DFT results

PET-OMat-S+D3(BJ) (machine-learned potential) predicts that Ti4Ni4In2SbP (I-4) has a unit cell volume of 382.9 Å³, a number of formula units Z of 2 and a volume per atom of 15.96 Å³. r²SCAN+D3(BJ) gives InSc3N4 (P-6m2) a volume of the conventional unit cell (8 atoms) of 108.6 Å³.